Computed values

KMgBr₂Cl in P2₁/m, No. 11 by r2SCAN → dimensionless Fröhlich hole–LO-phonon coupling strength 10, dimensionless Fröhlich coupling strength for conduction electrons 3.1
molybdenum trioxide in Pna2₁, No. 33 by r2SCAN → dimensionless Fröhlich hole–LO-phonon coupling strength 4.7, dimensionless Fröhlich coupling strength for conduction electrons 1.8
lithium aluminum molybdate in P1̄, No. 2 by r2SCAN → dimensionless Fröhlich hole–LO-phonon coupling strength 8.1, dimensionless Fröhlich coupling strength for conduction electrons 6.8
Zr₃GeO₈ in I4̄2m, No. 121 by r2SCAN → dimensionless Fröhlich hole–LO-phonon coupling strength 3.5, dimensionless Fröhlich coupling strength for conduction electrons 2.8
Ga7AlP8 in F-43m by r2SCAN → dimensionless Fröhlich hole–LO-phonon coupling strength 0.23, dimensionless Fröhlich coupling strength for conduction electrons 0.21
Al₁₁O₁₅N in P1, No. 1 by r2SCAN → dimensionless Fröhlich hole–LO-phonon coupling strength 5.3, dimensionless Fröhlich coupling strength for conduction electrons 1.5